We ran r2SCAN meta-GGA on ScInN2 (space group P4/mmm) (+1.8% shear strain between [001] and [110]) and found that its average distance from each atom to its closest neighbor is 2.290 Å, its shortest In–X distance (X in the first shell) is 2.290 Å and its distance from In to its farthest first-shell neighbor is 2.312 Å.
When CdHgTe2 (space group P3m1) is calculated with PET-OMAD-S (machine-learned potential) (remark: without LO-TO splitting), the maximum zone-center phonon frequency (no LO-TO splitting) is 143 cm⁻¹.
We ran r2SCAN meta-GGA on Ba5AuSb3 (space group P63/mcm) and found that its net magnetic moment μ is 0.00 Bohr magnetons per atom.
We ran r2SCAN, for the best-conducting or the mean polarisation on ThCr2B6 (space group Immm) (remark: above a zero of ε1 at 1.53 eV that is too damped to count) and found that its energy of the first plasmon for the polarisation of highest conductivity or averaged over polarisations is 10.47 eV.
When WSe2:Nb (N_Nb = 10^20.65 cm⁻³, T_growth = 1100 °C, anion share = 0.52) is calculated with HSE06 defect energies with mass action, the log₁₀(p/cm⁻³) is 20.65, the log10 dopant solubility [cm^-3] is 21.03 and the dopant supersaturation is -0.260 eV.
We ran HSE06 hybrid DFT on RbScHfO4 (space group P-1) and found that its calculated energy gap is 5.79 eV.
We ran r2SCAN meta-GGA on rhombohedral LaAlO3 (space group R-3c) and found that its ΔE_f is -3.62 eV/atom. Measurements on it find a formation enthalpy of -1801.6 kJ/mol (perovskite, 298 K).
We ran r2SCAN+rVV10 on CsCu2S2 (space group P4/mbm) and found that its net magnetic moment μ is 0.00 Bohr magnetons per atom.
We ran HSE06 hybrid DFT on Mg3ZnO4 (space group P4/mmm) (-0.8% biaxial strain in the (001) plane) and found that its calculated direct gap E_g,dir is 5.382 eV.
We ran PBE+D3(BJ) on an ultrathin sheet of CuClBr (space group Cm) (3 layers) and found that its cleavage energy E_cl is 0.28 J m-2.
When CrTiO3 (space group R32) is calculated with r2SCAN+rVV10, the density is 4.94 g/cm^3, the signed distance to the hull of all other phases (positive above) is 39 meV per atom, the energy of cohesion is 6.27 eV/atom and the DOS at the Fermi level is 0.22 per eV per atom.
When ZnSnN2 (space group Pmc21) is calculated with r2SCAN meta-GGA, the density is 6.55 g/cm^3, the signed distance to the hull of all other phases (positive above) is -70 meV per atom and the energy of cohesion is 3.67 eV/atom.